First-principles data

Hf3FeAl3Si2 in P-62m / DFT (r2SCAN) / net moment 0.0 μB per atom
KMn5Ge3 in P4/nmm / DFT (r2SCAN) (remark: the magnetic order is undecided) / net moment 1.1 μB per atom
Sr12Pb4Po3Te13 in R3m / r2SCAN+rVV10 / net moment 0.0 μB per atom
Lu2CO in P4/mmm / DFT (r2SCAN) / net moment 0.0 μB per atom